{"formula": "tetragonal NaGaTe2(110) surface", "sg": "I-42d, No. 122", "xc": "HSE06, as a correction to r²SCAN+rVV10", "remark": "about 0.5 eV more on a face of like energy", "surface HSE06 ionization potential [eV]": 5.15, "E_vac − E_CBM (HSE06, most stable face) [eV]": 2.75}